DFT results

compound & symmetry & method & average linear thermal expansion coefficient at 300 K [ppm/°C] & mean Gruneisen parameter ⟨γ⟩ (300 K) & Cp (300 K) [J/(mol K)] & entropy at 298.15 K [J/(mol K)] & expt. \\
\hline
zinc-blende aluminum phosphide (AlP) & F-43m & DFT (LDA) & 2.875 & 0.457 & 41.10 & 41.82 & linear thermal expansion coefficient 4.5 10⁻⁶/K (300 K), heat capacity 42.04 J/(mol K) (298.15 K), standard entropy 47 J/(mol K) (zinc blende, 298 K) \\
CsCl-type MoTa & - & PET-OMAD-S (machine-learned potential) & 7.104 & 1.899 & 47.94 & 67.68 & - \\
Zn2Li2AsP & P-4m2 & DFT-PBEsol & 15.68 & 1.342 & 135.54 & 162.66 & - \\
La4PSe3 & Pm-3m & DFT-PBEsol & 10.04 & 1.606 & 197.20 & 302.32 & - \\